Computed values

When rhombohedral In₃AlAs₃Sb (R3m, No. 160) is calculated with MS0, the volume of the unit cell (hexagonal axes) is 688.4 Å³, the number of formula units Z is 3 and the volume per atom is 28.68 Å³.

We ran r²SCAN on tetragonal Cs₂ZnCl₅ (P4/mmm, No. 123) and found that its conventional cell volume is 259.0 Å³ and its number of formula units Z is 1.

We ran WC on monoclinic Sr₄Zn₂As₂BiSb (Cm, No. 8) and found that its cell volume is 593.3 Å³, its number of formula units Z is 2 and its volume per atom is 29.67 Å³.

When rhombohedral In₆BAs₇ (R3m, No. 160) is calculated with PET-MAD-S 1.6 (machine-learned potential), the unit cell volume (hexagonal axes) is 1107 Å³ and the number of atoms in the cell is 42.

When CsClF2 (R-3m) is calculated with r²SCAN+rVV10, the unit cell volume (hexagonal axes, Z = 3) is 252.2 Å³.

We ran LDA on ZrTiN2 (Cm) and found that its unit cell volume is 250.3 Å³ and its number of atoms in the cell is 24.

We ran r²SCAN+SOC on tetragonal CdPt₅P (P4/mmm, No. 123) and found that its unit cell volume is 109.8 Å³ and its number of formula units Z is 1.

We ran LDA on trigonal CaMg₂Sb₂ (P3̄m1, No. 164) and found that its unit cell volume is 135.8 Å³ and its number of formula units Z is 1.

We ran PBEsol on orthorhombic TaNbP₂ (Pmm2, No. 25) and found that its unit cell volume is 124.2 Å³, its number of formula units Z is 2 and its volume per atom is 15.52 Å³.

When orthorhombic Sr₄IrPt₃ (Pmma, No. 51) is calculated with r²SCAN+rVV10, the cell volume (Z = 2) is 433.3 Å³.

We ran MS0 on Co8B3C (P422) (remark: doubtful) and found that its unit cell volume (Z = 1) is 102.5 Å³.

When orthorhombic La₃Ag₉Al₂ (Immm, No. 71) is calculated with r²SCAN, the unit cell volume (28 atoms) is 610.1 Å³.

We ran r²SCAN on hexagonal UIrAl (P6̄2m, No. 189) (remark: doubtful) and found that its conventional cell volume is 169.9 Å³ and its number of formula units Z is 3.

We ran r²SCAN on NbV4Co (F-43m) (remark: doubtful) and found that its conventional cell volume is 337.5 Å³, its number of formula units Z is 4 and its volume per atom is 14.06 Å³.

When α-samarium metal is calculated with BLYP, the unit cell volume (hexagonal axes, 9 atoms) is 318.4 Å³.

When L12 Ni₃In is calculated with HISS, the conventional cell volume is 51.12 Å³ and the number of formula units Z is 1.

When orthorhombic W₂IrNi (Pmm2, No. 25) is calculated with PBEsol, the volume of the conventional unit cell is 55.76 Å³ and the number of atoms in the cell is 4.

When HfCu (Cmcm) is calculated with r²SCAN, the unit-cell volume (Z = 4) is 134.1 Å³ and the volume per atom is 16.76 Å³.

When hexagonal Hg₃S₂Se (P6₃mc, No. 186) is calculated with r²SCAN, the unit cell volume (12 atoms) is 328.1 Å³.

We ran SevenNet-l3i5 (machine-learned potential) on rhombohedral CdPb₃Se₃Te (R3m, No. 160) and found that its cell volume (hexagonal axes) is 843.0 Å³ and its number of atoms in the cell is 24.

We ran r²SCAN on cubic Cs₂CeCl₆ (dicesium cerium hexachloride) (Fm3̄m, No. 225) and found that its volume of the conventional unit cell is 1228 Å³ and its number of atoms in the cell is 36.

We ran r²SCAN on Fe3Co4Ni2Sn3 (P-3m1) and found that its volume of the unit cell (Z = 1) is 159.8 Å³.

When triclinic Ti₅Cr₂C₇ (P1̄, No. 2) is calculated with r²SCAN, the unit cell volume (14 atoms) is 135.9 Å³.

When monoclinic Ca₃Si₂P₄ (P2₁/c, No. 14) is calculated with r²SCAN, the conventional cell volume (Z = 4) is 787.0 Å³.

We ran PET-OMat-S (machine-learned potential) on monoclinic TiVGeSi₃ (C2, No. 5) and found that its unit cell volume is 167.4 Å³, its number of atoms in the cell is 12 and its volume per atom is 13.95 Å³.

When trigonal BaTiSe₃ (barium titanium selenide) (P3m1, No. 156) is calculated with LAK, the cell volume is 141.5 Å³, the number of atoms in the cell is 5 and the volume per atom is 28.31 Å³.

When CaC2-type lanthanum carbide is calculated with r²SCAN, the cell volume (6 atoms) is 102.6 Å³ and the volume per atom is 17.09 Å³.

We ran r²SCAN on NaCl-type thorium monophosphide and found that its unit cell volume is 202.1 Å³, its number of formula units Z is 4 and its volume per atom is 25.26 Å³.

We ran r²SCAN on trigonal Sc₂Pd₃PtGa₂ (P3m1, No. 156) and found that its volume of the unit cell (8 atoms) is 136.0 Å³ and its volume per atom is 17.00 Å³.

When orthorhombic Cm₃PS₂ (Immm, No. 71) is calculated with r²SCAN, the unit-cell volume is 275.8 Å³ and the number of atoms in the cell is 12.

We ran r²SCAN on cubic Laves phase LuAl2 (Fd-3m) and found that its cell volume V (24 atoms) is 457.3 Å³ and its volume per atom is 19.05 Å³.

When tetragonal Sc₅PdGa₄ (P4/mmm, No. 123) is calculated with PBEsol, the cell volume (10 atoms) is 180.2 Å³.